crystal & symmetry & system & theory & remark & average lattice thermal conductivity at 300 K from the Boltzmann transport equation with r2SCAN+U [W m-1 K-1] & minimum over directions of the lattice thermal conductivity κl at 300 K from Boltzmann transport using r2SCAN with a Hubbard U correction [W m-1 K-1] & κ_lat anisotropy ratio (max/min) at 300 K from BTE calculations using r2SCAN with a Hubbard U correction \\
\hline
orthorhombic Cu2V2O7 & Pnma & temperature: 300 & Boltzmann equation in r2SCAN+U & without scattering by spins & 1.71 & 1.60 & 1.11 \\